Computed values

crystal; symmetry; system; theory; remark; result
SnTa2Se4; Imm2; -; PET-OMat-S (machine-learned potential); -; formation energy -0.68 eV per atom
LaIrAl; P-62m; -; SevenNet-0 (machine-learned potential); -; formation energy -0.85 eV per atom
titanium mononitride; -; Cr-on-Ti substitution, 1 in 16; r2SCAN; -; "density of states within about 0.4 eV of the Fermi level 0.399 states/eV per atom; spin polarisation near the Fermi level 2.41 %; largest spin moment on one atom 2.349 μB"
HgMgS2; P3m1; p-type carriers; r2SCAN + SOC; The undoped crystal's own electrons and holes change the coefficient by 10 μV/K or more up to 10¹⁸ per cm³ at 900 K, and the second set's often at heavier doping and lower temperature too. Those values hang on the gap, and on giving electrons and holes the same relaxation time. r2SCAN usually makes a gap too narrow. HSE06 gives these bands a gap of 1.72 eV; "Seebeck coefficient at 600 K (doping 1e+18 per cm³) 681 μV/K; Seebeck coefficient at 600 K (doping 1e+19 per cm³) 483 μV/K; Seebeck coefficient at 600 K (doping 1e+20 per cm³) 288 μV/K; Seebeck coefficient at 600 K (doping 1e+21 per cm³) 107 μV/K"
PbRb2O3; Cmc21; at 300 K; r2SCAN; -; "lattice thermal conductivity (a) 0.91 W/(m K); lattice thermal conductivity (b) 0.88 W/(m K); lattice thermal conductivity (c) 1.7 W/(m K)"
CuZr2Si2; C2/m; -; r2SCAN; -; "shear modulus 98 GPa; Young's modulus 242 GPa"
AlAsO4; I-4; -; r2SCAN; signs depend on the cell's orientation; "ions' part of the Pockels coefficient (r63) -0.43 pm/V; ions' part of the Pockels coefficient (r41) -0.28 pm/V; ions' part of the Pockels coefficient (r13) -0.58 pm/V; ions' part of the Pockels coefficient (r51) -0.49 pm/V"
GaTi3C; Pm-3m; -; PBEsol; -; net magnetic moment 0.00 μB per atom
SnAlCu6; Pmm2; -; r2SCAN; -; resistivity times mean free path along worst axis 9.34 ×10⁻¹⁶ Ω m²
CdMgSeS; P3m1; -; r2SCAN+rVV10 and r2SCAN; signs depend on the cell's orientation; "piezoelectric strain coefficient (d15) -13.9 pC/N; piezoelectric strain coefficient (d22) 0.6 pC/N; piezoelectric strain coefficient (d31) -5.0 pC/N; piezoelectric strain coefficient (d33) 10.3 pC/N"
Hg3CdTe4; R3m; at 0.5 GPa; r2SCAN; -; lowest optical phonon at the zone centre (negative if imaginary) 17.24 cm⁻¹
PtCo3V2; Cmmm; -; r2SCAN; -; net magnetic moment 0.00 μB per atom
Al2Ag2TeS3; C2; S vacancy, site 4c at 0.25 0.29 0.7; r2SCAN with HSE06 band edges; -; "transition level above valence band (+2/0) 0.82 eV; transition level below conduction band (+2/0) 1.78 eV; transition level above valence band (0/-1) 2.29 eV; transition level below conduction band (0/-1) 0.30 eV"
amorphous Zn68W20In12 oxide; -; -; r2SCAN+rVV10; a learned potential made the glass; "harmonic heat capacity (100 K) 0.199 J/(g K); harmonic heat capacity (150 K) 0.275 J/(g K); harmonic heat capacity (200 K) 0.332 J/(g K); harmonic heat capacity (250 K) 0.373 J/(g K); harmonic heat capacity (300 K) 0.404 J/(g K); harmonic heat capacity (400 K) 0.444 J/(g K)"
NiAs-type scandium monotelluride; P63/mmc; at 600 K; r2SCAN+rVV10; -; "cubic forces at classical thermal displacements percent of harmonic 27; four phonon percent of heat carrying phonons scattering 16; tunnelling percent of conductivity 2"
VCrGaN; P-3m1; -; r2SCAN; -; "quadrupole coupling size (Cr) 1.19 MHz; highest NQR line (Cr) 0.638 MHz; field gradient Vzz (Ga) -13.1 ×10²¹ V/m²; field gradient's asymmetry (Ga) 0.12; quadrupole coupling size (Ga) 54.3 MHz; highest NQR line (Ga) 27.2 MHz"
PdMg3Y; P21/m; -; r2SCAN; -; "electrons per atom (filled shells, Y 4d) 2.4; band centre from the Fermi level (filled shells, Y 4d) -1.89 eV; electrons per atom (filled shells, Pd 4d) 9.5; band centre from the Fermi level (filled shells, Pd 4d) -3.49 eV"
HfAg2Ba2Se4S; Cm; -; PET-OMAD-S (machine-learned potential); -; bulk modulus 57 GPa
VP2O7; P-1; -; r2SCAN+U; -; net magnetic moment 0.10 μB per atom
Cu2NaTeCl8; P-1; -; r2SCAN+rVV10; -; "electron mass (at 3° from [111]) 1.3 m_e; electron mass (at 12° from b) 8.1 m_e"
SnLa4PS2; P2/m; -; r2SCAN+rVV10; -; mean interband ε2 from 800 to 2500 nm 8.3
Ga0.875Mo0.125N; P63mc; random substitutional alloy; r2SCAN; -; "mixing energy 106.7 meV/atom; interaction parameter 1.950 eV per shared site; net spin moment 0.03 μB/atom; density 6.20 g/cm³; volume above Vegard's law 1.8 %"
Sn2CuAu2Ni3; Pm; -; vdW-DF-cx; doubtful: it includes the strain energy of another functional's geometry; formation energy -0.08 eV per atom
Sr5Ba2; C2/c; -; r2SCAN; -; theoretical band gap 0.00 eV